Computed values

We ran r2SCAN+rVV10, averaged at 300 K on orthorhombic ZrIBr in Pnma and found that its ⟨m_h*⟩ is 1.031 m₀.
When trigonal CrB3P5 in P3m1 is calculated with r2SCAN, the G is 140 GPa and the modulus of elasticity is 326 GPa.
When orthorhombic MgCa2N2 in Cmc21 is calculated with r2SCAN, the D_calc is 2.98 g cm⁻³, the energy relative to the most stable decomposition products is 58 meV per atom and the cohesive energy of the solid is 4.00 eV per atom.
When CaSnO3 (Pnma) is measured, the density is 5.572 g/cm³ (perovskite type, X-ray cell volume). We ran r2SCAN on perovskite calcium tin oxide and found that its D_calc is 5.55 g cm⁻³, its energy relative to the most stable decomposition products is -24 meV per atom and its cohesive energy of the solid is 5.27 eV per atom.
In the lab, unstrained GaN (P63mc) shows a band gap of 3.5 eV (bulk). When rock-salt gallium(III) nitride in Fm-3m (+0.8% strain applied along the [111] axis) is calculated with HSE06@PBE, the calculated band gap E_g is 1.36 eV.
We ran PET-OMAD-S (machine-learned potential) on C15 W2Hf and found that its longitudinal sound velocity v_l (polycrystalline) is 4.373 km s⁻¹, its S-wave velocity of the polycrystalline material is 2.193 km s⁻¹ and its Debye temperature (elastic) is 279.9 K.
When rhombohedral TaTiSi2 in R-3m is calculated with PBEsol, the elastic modulus C13 is 131.6 GPa, the elastic modulus C33 is 168.0 GPa, the elastic modulus C44 is 105.6 GPa, the isotropically averaged Drude plasma energy is 4.444 eV, the Drude plasma frequency for light polarized in the basal plane is 4.620 eV and the ħω_p,c is 4.071 eV.
We ran HSE06 on tetragonal Ag2RaS2 in I41/amd and found that its calculated direct gap E_g^dir is 3.17 eV.
We ran r2SCAN on monoclinic Zr2ZnNaF11 in C2/m and found that its D_calc is 3.74 g cm⁻³, its energy relative to the most stable decomposition products is 4 meV per atom and its cohesive energy of the solid is 5.21 eV per atom.
We ran r2SCAN on rhombohedral NbTiMn2O6 in R3 and found that its D_calc is 5.19 g cm⁻³, its cohesive energy of the solid is 6.05 eV per atom and its DOS at the Fermi level is 0.36 per eV per atom.
When orthorhombic Ca4NaB3O9 in Ama2 is calculated with a learned potential, harmonic, on a structure that the potential relaxed and DFT didn't, the lowest Γ-point optical phonon frequency from a machine-learned potential (negative if imaginary) is -84 1/cm, the ω_max(Γ) (MLIP, no LO-TO splitting) is 1336 1/cm, the lowest phonon frequency at cell-doubling wavevectors from a machine-learning potential (negative if imaginary) is -96 1/cm, the most negative phonon frequency (MLIP, 0 if no imaginary modes) is -96 1/cm and the MLIP maximum phonon frequency is 1402 1/cm.
When rhombohedral MgLi2Si in R-3m is calculated with r2SCAN, the magnetic moment is 0.00 μB/atom.